Simulation summary

Task: estimate the r2SCAN+rVV10 result for Cs2Sn2Sb2Te in C2/m.
Answer: Sb 5s-band center vs. EF (occupied states) -9.06 eV, per-atom electron population of the occupied Sb(5p) states 3.7, Sb 5p-band center vs. EF (occupied states) -2.34 eV, per-atom electron population of the occupied Te(5s) states 1.8, Te 5s-band center vs. EF (occupied states) -10.93 eV and per-atom electron population of the occupied Te(5p) states 4.7

Q: What does r2SCAN+rVV10 give for SnMnTe2 in R-3m?
A: The Te 5s-band center vs. EF (occupied states) is -12.12 eV, the per-atom electron population of the occupied Te(5p) states is 4.6 and the Te 5p-band center vs. EF (occupied states) is -3.61 eV.

Q: What does r2SCAN+rVV10 give for La6CTe5 in C2/m?
A: The Te 5s-band center vs. EF (occupied states) is -11.94 eV, the per-atom electron population of the occupied Te(5p) states is 4.4 and the Te 5p-band center vs. EF (occupied states) is -3.67 eV.

Task: estimate the DFT-r2SCAN result for Y3AsP2 in P-3m1.
Answer: P 3p-band center vs. EF (occupied states) -2.28 eV

Q: What does r2SCAN+rVV10 give for InV4Te8 in F-43m?
A: The Te 5s-band center vs. EF (occupied states) is -11.21 eV, the per-atom electron population of the occupied Te(5p) states is 4.4 and the Te 5p-band center vs. EF (occupied states) is -2.83 eV.

Task: estimate the DFT-r2SCAN result for Mo2Y4Si3C3 in C2/c.
Answer: C 2p-band center vs. EF (occupied states) -3.24 eV

Q: What does r2SCAN+rVV10 give for La6As5Te in C2/m?
A: The As 4p-band center vs. EF (occupied states) is -2.26 eV, the per-atom electron population of the occupied Te(5s) states is 1.6, the Te 5s-band center vs. EF (occupied states) is -11.79 eV, the per-atom electron population of the occupied Te(5p) states is 4.4 and the Te 5p-band center vs. EF (occupied states) is -3.55 eV.

Q: What does DFT-r2SCAN give for NpCoBeP2 in I-4m2?
A: The P 3p-band center vs. EF (occupied states) is -4.53 eV.

Q: What does r2SCAN+rVV10 give for Bi2In2Ca in Cmcm?
A: The Bi 6p-band center vs. EF (occupied states) is -2.36 eV.

Q: What does r2SCAN+rVV10 give for PdYBaSe3 in Pnma?
A: The Se 4p-band center vs. EF (occupied states) is -2.78 eV.

Task: estimate the DFT-r2SCAN result for EuMn2P2 in P-3m1.
Answer: P 3p-band center vs. EF (occupied states) -3.23 eV

Task: estimate the DFT-r2SCAN result for Zn2EuAs2 in P-3m1.
Answer: As 4s-band center vs. EF (occupied states) -11.80 eV, per-atom electron population of the occupied As(4p) states 4.4 and As 4p-band center vs. EF (occupied states) -3.56 eV